Crystal, Space group, System, Functional, Remark, Result
orthorhombic lanthanum yttrium oxide (110)/trigonal SrMg2As2(0001), -, -, r2SCAN+rVV10, -, work of separation per unit area 1.30 J m⁻²; shortest nearest-neighbour distance across the interface 1.92 Å; interface dipole -1.61 eV
CaSiTeO6, P312, mobile holes (h⁺), r2SCAN with spin–orbit coupling, "The holes are so heavy that they may hop rather than move in bands, which the calculation assumes", Seebeck coefficient S at T = 600 K and doping concentration 1e+18 cm⁻³ 882 uV/K; Seebeck coefficient S at T = 600 K and doping concentration 1e+19 cm⁻³ 684 uV/K; Seebeck coefficient S at T = 600 K and doping concentration 1e+20 cm⁻³ 486 uV/K; Seebeck coefficient S at T = 600 K and doping concentration 1e+21 cm⁻³ 288 uV/K
β-MnO2, P42/mnm, at 600 K, r2SCAN+U, -, "phonon thermal conductivity in the a direction inside one 100 nm grain 14 W/m-K; b-axis lattice thermal conductivity of a single 100 nm grain 14 W/m-K; single-grain lattice thermal conductivity κ_l (c axis, 100 nm grain) 27 W/m-K"
La2TiNbO3N3, P21, -, DFT-HSE06, -, net spin moment 0.00 μB per atom
HfTaSnS6, Cm, -, rev-vdW-DF2, -, mean density of states in a window of roughly ±0.2 eV centred on E_F 0.244 states/eV per atom
Sr3Sc2O6, I4/mmm, "Sr on Sc's site, in the growth that favours it most", r2SCAN with HSE06 band edges, -, formation energy in the +1 charge state with the Fermi level at the valence band maximum 1.88 eV; formation energy in the 0 charge state with the Fermi level at the valence band maximum 2.53 eV; formation energy in the -1 charge state with the Fermi level at the valence band maximum 3.37 eV
Ba2TeF2, I4/mmm, -, DFT-HSE06, -, calculated energy band gap 3.20 eV
ordered Sr0.75Ca0.25O, Cmmm, "vacant O site, Wyckoff position 4i (0, 0.26, 0)", r2SCAN with HSE06 band edges, further charges may be stable, ε(+/2+) − E_v 2.33 eV; E_c − ε(+/2+) 2.49 eV; ε(0/+) − E_v 4.03 eV; E_c − ε(0/+) 0.79 eV
MnPd4Pt4, I4/mmm, -, DFT-r2SCAN, -, absolute value of the nuclear quadrupole coupling constant of palladium 25.3 MHz; highest pure quadrupole resonance frequency of palladium 7.07 MHz
SrZrxSn1−xO3 (x = 0.5)/strontium stannate interface grown on KTaO3(001), -, -, a dielectric-dependent hybrid with spin–orbit coupling, this method failed a lab check: barrier for electrons, conduction band lineup (SrSnO3 measured from SrZr0.5Sn0.5O3) -2.30 eV
La2IrPdAs2O2, P-4m2, -, DFT-r2SCAN, -, absolute value of the nuclear quadrupole coupling constant of arsenic 19.2 MHz; highest pure quadrupole resonance frequency of arsenic 10.9 MHz
TiVB, Cmcm, -, DFT-r2SCAN, -, partial DOS of Ti 3d states at E_F per eV and Ti atom 0.88; partial DOS of V 3d states at E_F per eV and V atom 1.04; partial DOS of B 2p states at E_F per eV and B atom 0.12